DFT results

1. rhombohedral LaInTe₂ (R-3m, No. 166): r²SCAN+rVV10 shifted to the HSE06 gap calculated absorption edge offset above Eg 1.14 eV, direct-transition absorption onset at α = 10 × 10⁴ cm⁻¹ 2.32 eV, direct optical absorption coefficient α at λ = 589 nm 5.1 per μm, photovoltaic efficiency limit of a 0.5 μm film from direct optical transitions 5.8 %
2. monoclinic YIn₂PuSe₄ (P2/m, No. 10): r²SCAN+rVV10 ΔE_hull 61 meV atom⁻¹, E_coh 4.41 eV per atom, theoretical density 6.36 g/cm³, energy of formation including the spin-orbit interaction -1.379 eV per atom
3. monoclinic Cu₂ZrTe₃ (C2/m, No. 12), (20-1)-oriented surface, Te-terminated, with Te and Zr beneath: r²SCAN+rVV10 average surface stress (fxx + fyy)/2 (positive in tension) 0.4 N/m
4. orthorhombic YMoB₄ (Pbam, No. 55), Si atom occupying a B lattice site (SiB), site multiplicity 4, Wyckoff letter h, frac. coords 0.21 0.81 0.5: HSE06 ε(0/+) − Ev 0.53 eV, Ec − ε(0/+) 0.00 eV